DFT results

When SnGa3In4 (Pc, No. 7) is calculated with r2SCAN, the density of states at the Fermi energy including spin-orbit interaction is 0.42 per eV per atom.

When BeHg4Se5 (I-4, No. 82) is calculated with r2SCAN+rVV10, the density of states at the Fermi energy including spin-orbit interaction is 0.008 per eV per atom.

When Al4InAu3Y2 (P-4m2, No. 115) is calculated with r2SCAN, the density of states at the Fermi energy including spin-orbit interaction is 0.32 per eV per atom.

We ran r2SCAN on VRhPt14 (P4/mmm) and found that its density of states at the Fermi energy including spin-orbit interaction is 1.29 per eV per atom and its cohesive energy with SOC is 5.27 eV atom⁻¹.

We ran r2SCAN on Pt5Pd5Ta2 (C2/m, No. 12) and found that its density of states at the Fermi energy including spin-orbit interaction is 0.48 per eV per atom.

When Au2Ag5Ge (Pbam, No. 55) is calculated with r2SCAN, the density of states at the Fermi energy including spin-orbit interaction is 0.32 per eV per atom.

When ordered SrCu2Sn0.5Ge1.5 (P-4m2, No. 115) is calculated with r2SCAN, the density of states at the Fermi energy including spin-orbit interaction is 0.37 per eV per atom.

When SnGa2ZnSr (Imm2, No. 44) is calculated with r2SCAN, the density of states at the Fermi energy including spin-orbit interaction is 0.18 per eV per atom.

When La2Fe2I (P63/mmc) is calculated with r2SCAN+rVV10, the density of states at the Fermi energy including spin-orbit interaction is 0.37 per eV per atom.

We ran r2SCAN on SnNiSc (Pnma, No. 62) and found that its density of states at the Fermi energy including spin-orbit interaction is 0.44 per eV per atom.

We ran r2SCAN on Ti8PdAu3 (P4/mmm) and found that its density of states at the Fermi energy including spin-orbit interaction is 0.53 per eV per atom.

When Sn3InPt4Ca2 (P-4m2, No. 115) is calculated with r2SCAN, the density of states at the Fermi energy including spin-orbit interaction is 0.47 per eV per atom.